Simulation summary

K₆Na₂MnW₆O₂₄·12H₂O (R3̄m) by r2SCAN+U → Mn local moment 2.74 μ_B
KUCl₄ (C2/c) by r2SCAN+U → average atomic basin volume of potassium from Bader analysis 21.3 Å³, average atomic basin volume of uranium from Bader analysis 20.1 Å³, average atomic basin volume of chlorine from Bader analysis 32.0 Å³
SrNiIrGaGe (P4/nmm) by r2SCAN → modulus of rigidity (G) 34 GPa, E-modulus 92 GPa
Mn₃P (I4̄) by r2SCAN → elastic constant C16 5.3 GPa
MgNi₂As(010) surface (Cmcm), 9.6 Å slab by mTASK → density of states within about 0.2 eV of the Fermi energy 0.312 states/eV per atom
CsPHS₃ (Cm) by r2SCAN+rVV10 → NN H–S separation 1.42 Å, NN P–S separation 1.97 Å, NN Cs–S separation 3.59 Å
MgTaRuRh (F4̄3m) by r2SCAN → position of the reflectivity dip 550 nm, reflectance R(λ_dip) 46 %
In₂SiTe (I4̄2d), temperature: 300 by r2SCAN+rVV10 → maximum directional lattice thermal conductivity at 300 K from the Boltzmann transport equation with r2SCAN 6.50 W/(m·K), isotopically pure average lattice thermal conductivity at 300 K (r2SCAN, BTE) 6.24 W/(m·K), four-phonon contribution to the total scattering rate of heat-carrying phonons at 300 K (BTE, r2SCAN) 18.4 %, phonon mean free path at 50% cumulative lattice thermal conductivity at 300 K (BTE, r2SCAN) 95.8 nm, κ_lat along the a axis at 300 K from the phonon Boltzmann equation in r2SCAN 6.50 W/(m·K), lattice thermal conductivity along the b axis at 300 K (BTE, r2SCAN) 6.50 W/(m·K)